Simulation summary

DFT-r2SCAN run on Pd₃Zn₃Al in R3̄m finished: (ρλ)_max (worst transport axis) = 15.8 ×10⁻¹⁶ Ω m²
MACE-MPA-0 (machine-learned potential) run on ordered Cs₀.₅K₀.₅LiTe in P4mm finished: wavenumber of the lowest-lying optical phonon at the Brillouin zone centre (negative if imaginary) = 54.49 cm⁻¹